DFT results

C$_7$H$_{18}$N$_2$ (Cmc2$_1$) by r2SCAN+rVV10 → hull distance 59 meV per atom, crystal binding energy relative to isolated atoms 4.10 eV atom⁻¹, mass density 1.12 g/cm3
CrWCu$_8$ (P2/m) by optB88-vdW (remark: doubtful: it includes the strain energy of another functional's geometry) → ΔH$_f$ 0.17 eV atom⁻¹
Ca2Sn (Pnma), electrons by r2SCAN + SOC (remark: The undoped crystal's own electrons and holes change the coefficient by 10 μV/K or more up to 10¹⁹ per cm³ at 600 K and up to 10²⁰ at 900 K, and the second set's often at heavier doping and lower temperature too. Those values hang on the gap, and on giving electrons and holes the same relaxation time. r2SCAN usually makes a gap too narrow. HSE06 gives these bands a gap of 0.37 eV) → Seebeck coefficient α for a doping density of 1e+18/cm³ at 600 K -165 μV/K, Seebeck coefficient α for a doping density of 1e+19/cm³ at 600 K -341 μV/K, Seebeck coefficient α for a doping density of 1e+20/cm³ at 600 K -202 μV/K, Seebeck coefficient α for a doping density of 1e+21/cm³ at 600 K -76 μV/K
KH$_3$F$_4$ (R-3c), p-type carriers by r2SCAN + SOC (remark: The holes are so heavy that they may hop rather than move in bands, which the calculation assumes) → Seebeck coefficient α for a doping density of 1e+18/cm³ at 600 K 941 μV/K, Seebeck coefficient α for a doping density of 1e+19/cm³ at 600 K 743 μV/K, Seebeck coefficient α for a doping density of 1e+20/cm³ at 600 K 544 μV/K, Seebeck coefficient α for a doping density of 1e+21/cm³ at 600 K 346 μV/K
C$_{12}$H$_8$F$_3$N$_3$O (P-1) by r2SCAN+rVV10 → 2p-projected electron count per N site in the occupied bands 3.5, occupied N 2p band center relative to the valence band maximum -4.60 eV, 2p-projected electron count per F site in the occupied bands 5.1, occupied F 2p band center relative to the valence band maximum -6.31 eV
TiAl3-type Pd$_3$In (I4/mmm) by DFT-r2SCAN (remark: doubtful: two programs disagree under PBEsol) → refractive index at a wavelength of 193 nm 1.340
La$_3$YSb$_3$ (C2) by r2SCAN+rVV10 → electric field gradient V$_{zz}$ at Y -1.27 ×10²¹ V/m², quadrupole asymmetry parameter for yttrium 0.58
Na$_3$YbBr$_6$ (C2) by DFT-HSE06 → calculated band gap E$_g$ 2.65 eV
V$_2$NiRh$_9$ (P4/mmm) by DFT-r2SCAN → electric field gradient V$_{zz}$ at V -0.25 ×10²¹ V/m², quadrupole asymmetry parameter for vanadium 0.05, absolute value of the nuclear quadrupole coupling constant of vanadium 0.314 MHz, highest nuclear quadrupole resonance frequency of vanadium 0.067 MHz, electric field gradient V$_{zz}$ at Ni -2.03 ×10²¹ V/m², quadrupole asymmetry parameter for nickel 0.26
InGa$_4$AlN$_3$As$_3$ (P3) by DFT-HSE06 (remark: doubtful: it includes the strain energy of another functional's geometry) → ΔE$_{mix}$ vs. P31m Ga$_5$AlN$_3$As$_3$ and P31m In$_5$AlN$_3$As$_3$ -77.98 meV per atom
Ca$_2$MnAl$_3$ (C2), (101) surface by DFT-r2SCAN → vacuum work function 3.20 eV
lithium hexahydroxostannate (P2$_1$/c) by DFT-HSE06 → calculated direct band gap 5.92 eV, calculated SOC-corrected band gap 5.92 eV, calculated direct band gap with SOC 5.92 eV
Cu$_2$HgSiSe$_3$S (Cm), aluminum atom occupying a silicon lattice site (Al$_{\mathrm{Si}}$), in the growth environment that most promotes this defect by r2SCAN with HSE06 band edges → ΔE$_f$(q = 0) with the Fermi energy at the VBM 1.03 eV, ΔE$_f$(q = -1) with the Fermi energy at the VBM 1.08 eV
Tl2Hg3S4 (C2/c), (20-1) surface, ending in S over Hg and Tl by r2SCAN+rVV10 → E$_{surf}$ 0.43 J m-2
Ca$_2$Cu$_4$SeS$_3$ (Cm) by r2SCAN-L (remark: doubtful: it includes the strain energy of another functional's geometry) → ΔE$_{mix}$ vs. P-3m1 CaCu$_2$S$_2$ and P-3m1 CaCu$_2$Se$_2$ 4.788 meV per atom
CrV$_3$O$_8$ (P-1) by r2SCAN+U fit to orders → magnon band width W$_{mag}$ (fit to spin configurations) 165 meV, Curie–Weiss temperature Θ$_{CW}$ from exchange parameters fitted to magnetic orderings 144 K, T$_C$^MFA (total-energy mapping) 215 K, spin stiffness D (fit to magnetic orderings) 123 meV Å²
Pr$_3$Cu$_4$Sn$_4$ (Immm), (121) surface, slab: large by DFT-r2SCAN → adsorption energy E$_{ads}$ of H at the r2SCAN level -0.578 eV
Ba$_7$Zr(BO$_3$)$_6$ (R-3), fluorine atom occupying an oxygen lattice site (F$_{\mathrm{O}}$), Wyckoff site 18f, x = 0.04, y = 0.87, z = 0.17, optimal growth conditions for forming this defect by r2SCAN with HSE06 band edges (remark: further charges may be stable) → ΔE$_f$(q = +1) with the Fermi energy at the VBM -2.41 eV
HfNi$_2$Si$_2$ (I4/mmm), at the lattice parameters of TiNi$_2$Si$_2$ by HISS → softest optical mode frequency at q = 0 (negative if unstable) 161.2 cm^-1
Nb$_3$Au (Pm-3n), (221) surface by DFT-r2SCAN → E$_{surf}$ 2.37 J m-2
Sc$_5$Ni$_2$ (Ibam) by DFT-r2SCAN → ħω_p 1.85 eV, rms band velocity at the Fermi level 1.66 ×10⁵ m/s, interconnect figure of merit ρλ 26.0 ×10⁻¹⁶ Ω m², min. plasma freq. 1.47 eV, maximum plasma frequency 2.42 eV, ρλ along the most favorable axis 16.2 ×10⁻¹⁶ Ω m²
Ga$_4$BAs$_5$ (R3m), aluminum atom occupying a boron lattice site (Al$_{\mathrm{B}}$), 1 of 4 replaced by DFT-r2SCAN → calculated max. energy gap near E$_F$ 0.379 eV, calculated electronic gap between occupied and empty levels 0.379 eV
Fm-3m CoSi2(110) on Pnma GeSe(001) by r2SCAN+rVV10 (remark: this method failed a lab check: work of separation) → W$_{sep}$ 0.97 J m-2
CoAuO$_2$ (R-3m), at T = 600 K by r2SCAN+U → phononic part of the thermal conductivity 31 W m⁻¹ K⁻¹, isotopically pure lattice thermal conductivity 31 W m⁻¹ K⁻¹, κ$_L$ at 100 nm grain size 21 W m⁻¹ K⁻¹, phonon thermal diffusivity D$_{ph}$ 8.8 mm²/s, constant-volume volumetric heat capacity ρc_v 3.46 MJ/(m³ K), heat-capacity-weighted relative anharmonic linewidth (% of phonon frequency) 1.1